First-principles data

PET-OMAD-S (machine-learned potential) run on PZT 50/50 in P4/mmm finished: volume of the conventional unit cell (10 atoms) = 131.7 Å³